First-principles data

RaNaSF [P4/nmm]
functional: HISS
cell volume per atom: 23.8 Å³ per atom

BaGa2Al4 intermetallic [Cmmm]
functional: r2SCAN
real permittivity ε′ at 633 nm: -7.9
Im(ε) at 633 nm: 33